Simulation summary

Within GGA-PBE, Ni4Pt2Si3 (Amm2, No. 38) is found to have a unit cell volume of 229.8 Å³ and a number of formula units Z of 2. Within GGA-PBEsol, RbBr (rubidium bromide) (Pm-3m, No. 221) is found to have a unit cell volume of 67.75 Å³ and a number of formula units Z of 1.